First-principles data

r2SCAN+SOC run on BaSiO3 in C2/c, electrons finished: thermopower S with 1e+18 carriers/cm³ at room temperature = -398 μV/K, thermopower S with 1e+19 carriers/cm³ at room temperature = -208 μV/K, thermopower S with 1e+20 carriers/cm³ at room temperature = -66 μV/K
HSE06+SOC run on Al3 B4 In1 O12 in R32, no. 155, free holes (remark: The holes are so heavy that they may hop rather than move in bands, which the calculation assumes) finished: thermopower S with 1e+18 carriers/cm³ at room temperature = 816 μV/K, thermopower S with 1e+19 carriers/cm³ at room temperature = 617 μV/K, thermopower S with 1e+20 carriers/cm³ at room temperature = 419 μV/K, thermopower S with 1e+21 carriers/cm³ at room temperature = 216 μV/K
HSE06+SOC run on Ge4Se3S in P-1, electrons finished: thermopower S with 1e+18 carriers/cm³ at room temperature = -535 μV/K, thermopower S with 1e+19 carriers/cm³ at room temperature = -342 μV/K, thermopower S with 1e+20 carriers/cm³ at room temperature = -174 μV/K, thermopower S with 1e+21 carriers/cm³ at room temperature = -43 μV/K
r2SCAN+SOC run on C₄H₆ClLiO₆ in P1̄, no. 2, free holes (remark: The holes are so heavy that they may hop rather than move in bands, which the calculation assumes) finished: thermopower S with 1e+18 carriers/cm³ at room temperature = 822 μV/K, thermopower S with 1e+19 carriers/cm³ at room temperature = 623 μV/K, thermopower S with 1e+20 carriers/cm³ at room temperature = 425 μV/K, thermopower S with 1e+21 carriers/cm³ at room temperature = 224 μV/K
r2SCAN+SOC run on LaAlGe in I41md, holes (remark: The undoped crystal's own electrons and holes change the coefficient by 10 μV/K or more up to 10²⁰ per cm³ at 300 K, up to 10²¹ at 600 K and up to 10²¹ at 900 K, and the second set's often at heavier doping and lower temperature too. Those values, of which some even have their sign reversed, hang on the overlap, and on giving electrons and holes the same relaxation time. r2SCAN can close a real gap. HSE06 gives these bands no gap) finished: thermopower S with 1e+18 carriers/cm³ at room temperature = -7 μV/K, thermopower S with 1e+19 carriers/cm³ at room temperature = -5 μV/K, thermopower S with 1e+20 carriers/cm³ at room temperature = 21 μV/K, thermopower S with 1e+21 carriers/cm³ at room temperature = 43 μV/K
r2SCAN+SOC run on Br3 Cs1 in Pnma, no. 62, free holes finished: thermopower S with 1e+18 carriers/cm³ at room temperature = 710 μV/K, thermopower S with 1e+19 carriers/cm³ at room temperature = 511 μV/K, thermopower S with 1e+20 carriers/cm³ at room temperature = 314 μV/K, thermopower S with 1e+21 carriers/cm³ at room temperature = 123 μV/K
HSE06+SOC run on Mg2 S2 Se1 Zn1 in Cmc2₁, no. 36, n-type conduction finished: thermopower S with 1e+18 carriers/cm³ at room temperature = -304 μV/K, thermopower S with 1e+19 carriers/cm³ at room temperature = -128 μV/K, thermopower S with 1e+20 carriers/cm³ at room temperature = -33 μV/K
HSE06+SOC run on Au1 F4 Li1 in C2/c, no. 15, free holes (remark: The holes are so heavy that they may hop rather than move in bands, which the calculation assumes) finished: thermopower S with 1e+18 carriers/cm³ at room temperature = 772 μV/K, thermopower S with 1e+19 carriers/cm³ at room temperature = 573 μV/K, thermopower S with 1e+20 carriers/cm³ at room temperature = 376 μV/K, thermopower S with 1e+21 carriers/cm³ at room temperature = 183 μV/K
HSE06+SOC run on GeO in Pmn21, electrons finished: thermopower S with 1e+18 carriers/cm³ at room temperature = -508 μV/K, thermopower S with 1e+19 carriers/cm³ at room temperature = -314 μV/K, thermopower S with 1e+20 carriers/cm³ at room temperature = -141 μV/K, thermopower S with 1e+21 carriers/cm³ at room temperature = -34 μV/K
HSE06+SOC run on NaMg(SO₄)F·2H₂O in P2₁/m, no. 11, n-type conduction finished: thermopower S with 1e+18 carriers/cm³ at room temperature = -409 μV/K, thermopower S with 1e+19 carriers/cm³ at room temperature = -218 μV/K, thermopower S with 1e+20 carriers/cm³ at room temperature = -71 μV/K
HSE06+SOC run on Cd1 Mg1 O2 in Cm, no. 8, free holes finished: thermopower S with 1e+18 carriers/cm³ at room temperature = 686 μV/K, thermopower S with 1e+19 carriers/cm³ at room temperature = 488 μV/K, thermopower S with 1e+20 carriers/cm³ at room temperature = 291 μV/K, thermopower S with 1e+21 carriers/cm³ at room temperature = 105 μV/K
r2SCAN+SOC run on B2 Be1 Ca1 O5 in P2₁/c, no. 14, free holes (remark: The holes are so heavy that they may hop rather than move in bands, which the calculation assumes) finished: thermopower S with 1e+18 carriers/cm³ at room temperature = 758 μV/K, thermopower S with 1e+19 carriers/cm³ at room temperature = 560 μV/K, thermopower S with 1e+20 carriers/cm³ at room temperature = 362 μV/K, thermopower S with 1e+21 carriers/cm³ at room temperature = 169 μV/K
HSE06+SOC run on Ba1 O4 W1 in Cmcm, no. 63, n-type conduction finished: thermopower S with 1e+18 carriers/cm³ at room temperature = -454 μV/K, thermopower S with 1e+19 carriers/cm³ at room temperature = -261 μV/K, thermopower S with 1e+20 carriers/cm³ at room temperature = -104 μV/K, thermopower S with 1e+21 carriers/cm³ at room temperature = -62 μV/K
r2SCAN+SOC run on B2 C3 Th2 in Pnnm, no. 58, n-type conduction (remark: The undoped crystal's own electrons and holes change the coefficient by 10 μV/K or more up to 10²¹ per cm³ at 300 K, up to 10²¹ at 600 K and up to 10²¹ at 900 K, and the second set's often at heavier doping and lower temperature too. Those values hang on the overlap, and on giving electrons and holes the same relaxation time. r2SCAN can close a real gap. HSE06 gives these bands no gap) finished: thermopower S with 1e+18 carriers/cm³ at room temperature = -18 μV/K, thermopower S with 1e+19 carriers/cm³ at room temperature = -18 μV/K, thermopower S with 1e+20 carriers/cm³ at room temperature = -18 μV/K, thermopower S with 1e+21 carriers/cm³ at room temperature = -15 μV/K
HSE06+SOC run on gamma-B, n-type conduction finished: thermopower S with 1e+18 carriers/cm³ at room temperature = -564 μV/K, thermopower S with 1e+19 carriers/cm³ at room temperature = -367 μV/K, thermopower S with 1e+20 carriers/cm³ at room temperature = -182 μV/K, thermopower S with 1e+21 carriers/cm³ at room temperature = -51 μV/K
r2SCAN+SOC run on Li4 Nb1 O12 Ta3 in R3, no. 146, n-type conduction finished: thermopower S with 1e+18 carriers/cm³ at room temperature = -709 μV/K, thermopower S with 1e+19 carriers/cm³ at room temperature = -511 μV/K, thermopower S with 1e+20 carriers/cm³ at room temperature = -315 μV/K, thermopower S with 1e+21 carriers/cm³ at room temperature = -134 μV/K
HSE06+SOC run on Ge2 K2 O7 Zr1 in C2/c, no. 15, free holes finished: thermopower S with 1e+18 carriers/cm³ at room temperature = 705 μV/K, thermopower S with 1e+19 carriers/cm³ at room temperature = 507 μV/K, thermopower S with 1e+20 carriers/cm³ at room temperature = 312 μV/K, thermopower S with 1e+21 carriers/cm³ at room temperature = 140 μV/K
r2SCAN+SOC run on Ag3 Cs1 S2 in C2/m, no. 12, n-type conduction (remark: The undoped crystal's own electrons and holes change the coefficient by 10 μV/K or more up to 10¹⁸ per cm³ at 900 K, and the second set's often at heavier doping and lower temperature too. Those values hang on the gap, and on giving electrons and holes the same relaxation time. r2SCAN usually makes a gap too narrow. HSE06 gives these bands a gap of 1.31 eV) finished: thermopower S with 1e+18 carriers/cm³ at room temperature = -328 μV/K, thermopower S with 1e+19 carriers/cm³ at room temperature = -149 μV/K, thermopower S with 1e+20 carriers/cm³ at room temperature = -45 μV/K
r2SCAN+SOC run on Ba1 La2 O5 Pt1 in P4/mbm, no. 127, free holes finished: thermopower S with 1e+18 carriers/cm³ at room temperature = 664 μV/K, thermopower S with 1e+19 carriers/cm³ at room temperature = 466 μV/K, thermopower S with 1e+20 carriers/cm³ at room temperature = 275 μV/K, thermopower S with 1e+21 carriers/cm³ at room temperature = 120 μV/K
r2SCAN+SOC run on Hf1 O4 Sn1 in Cmmm, no. 65, free holes finished: thermopower S with 1e+18 carriers/cm³ at room temperature = 568 μV/K, thermopower S with 1e+19 carriers/cm³ at room temperature = 370 μV/K, thermopower S with 1e+20 carriers/cm³ at room temperature = 184 μV/K, thermopower S with 1e+21 carriers/cm³ at room temperature = 57 μV/K
r2SCAN+SOC run on Mg2 P3 Sr2 in C2/m, no. 12, n-type conduction (remark: The undoped crystal's own electrons and holes change the coefficient by 10 μV/K or more up to 10¹⁹ per cm³ at 900 K, and the second set's often at heavier doping and lower temperature too. Those values hang on the gap, and on giving electrons and holes the same relaxation time. r2SCAN usually makes a gap too narrow. HSE06 gives these bands a gap of 1.10 eV) finished: thermopower S with 1e+18 carriers/cm³ at room temperature = -488 μV/K, thermopower S with 1e+19 carriers/cm³ at room temperature = -294 μV/K, thermopower S with 1e+20 carriers/cm³ at room temperature = -126 μV/K
HSE06+SOC run on maleevite (BaSi₂B₂O₈), n-type conduction finished: thermopower S with 1e+18 carriers/cm³ at room temperature = -410 μV/K, thermopower S with 1e+19 carriers/cm³ at room temperature = -218 μV/K, thermopower S with 1e+20 carriers/cm³ at room temperature = -70 μV/K
HSE06+SOC run on orthorhombic LaScO3 in Pnma, holes finished: thermopower S with 1e+18 carriers/cm³ at room temperature = 669 μV/K, thermopower S with 1e+19 carriers/cm³ at room temperature = 472 μV/K, thermopower S with 1e+20 carriers/cm³ at room temperature = 285 μV/K, thermopower S with 1e+21 carriers/cm³ at room temperature = 131 μV/K
r2SCAN+SOC run on Ca2ZnSb2 in Cmc21, electrons (remark: The undoped crystal's own electrons and holes change the coefficient by 10 μV/K or more up to 10¹⁸ per cm³ at 600 K and up to 10¹⁹ at 900 K, and the second set's often at heavier doping and lower temperature too. Those values hang on the gap, and on giving electrons and holes the same relaxation time. r2SCAN usually makes a gap too narrow. HSE06 gives these bands a gap of 0.49 eV) finished: thermopower S with 1e+18 carriers/cm³ at room temperature = -390 μV/K, thermopower S with 1e+19 carriers/cm³ at room temperature = -200 μV/K, thermopower S with 1e+20 carriers/cm³ at room temperature = -62 μV/K